O3RhY (010) (Pnma), outermost layer a half-occupied layer of Rh, subsurface O, from the bulk band edges / r²SCAN / surface EA: 4.82 eV